crystal & symmetry & theory & calculated E$_{g}$ (direct) [eV] \\
\hline
rhombohedral UK2RbCl6 & R3, no. 146 & hybrid DFT (HSE06) & 3.07 \\